Simulation summary

## SrMn2N2 [I4/mmm]
DFT (r2SCAN) results
unit cell volume: 134.5 Å³
number of atoms in the cell: 10

## Sc2CuIn [P4/mmm]
DFT (r2SCAN) results
unit cell volume (4 atoms): 78.64 Å³
volume per atom: 19.66 Å³

## Cs2Ag2ZrS3Se [P1]
DFT (r2SCAN) results
unit cell volume (9 atoms): 272.3 Å³

## MgCd4TeSe4 [I-4]
DFT (r2SCAN) results
unit cell volume: 587.8 Å³
number of formula units Z: 2

## L21 Pd2ZrIn
BLYP results
unit cell volume: 306.1 Å³
number of formula units Z: 4
volume per atom: 19.13 Å³

## Y2PdInSn4 [P4/mmm]
DFT-PBE results
unit cell volume (8 atoms): 196.4 Å³

## MgNbVO2F8 [Cm]
SevenNet-l3i5+D3(BJ) (machine-learned potential) results
unit cell volume: 397.5 Å³
number of formula units Z: 2

## Zr4Rh7Ge6 [Im-3m]
DFT (r2SCAN) results
unit cell volume: 542.0 Å³
number of atoms in the cell: 34
volume per atom: 15.94 Å³

## BaCaBi [P4/nmm]
DFT (r2SCAN) results
unit cell volume (6 atoms): 236.5 Å³

## Nb2GaB [Cm]
PET-OMat-S (machine-learned potential) results
unit cell volume: 123.3 Å³
number of atoms in the cell: 8

## simple cubic bismuth
DFT-PBE results
unit cell volume: 35.14 Å³
number of atoms in the cell: 1
volume per atom: 35.14 Å³

## SrCdZn2Si2 [P-3m1]
DFT (LDA) results
unit cell volume: 114.3 Å³
number of formula units Z: 1
volume per atom: 19.05 Å³

## Ga2NAs [P3m1]
DFT-PBE results
unit cell volume: 69.46 Å³
number of formula units Z: 1

## VMoCoAgZnSi [Pm]
DFT (r2SCAN) results
unit cell volume (Z = 12): 1005 Å³

## Be2Si2Bi3Sb [C2]
DFT-PBEsol results
unit cell volume: 417.0 Å³
number of formula units Z: 2
volume per atom: 26.06 Å³

## CdSiP2 (cadmium silicon phosphide) [R3m]
SevenNet-0 (machine-learned potential) results
unit cell volume (hexagonal axes): 267.1 Å³
number of formula units Z: 3